According to r2SCAN, wurtz-kesterite ZnCu2SiS4 has a volume of the unit cell (16 atoms) of 287.0 Å³.
According to MACE-MPA-0 (machine-learned potential), CoTiGe (space group P-62m, no. 189) has a volume of the unit cell (Z = 3) of 123.9 Å³ and a volume per atom of 13.77 Å³.
According to r2SCAN0, CdSiP2 (space group I-42d, no. 122) has a volume of the unit cell of 336.3 Å³ and a number of formula units Z of 4.
At the GAM level, Zn2BeTe3 (space group Imm2, no. 44) shows a volume of the unit cell (Z = 2) of 342.9 Å³.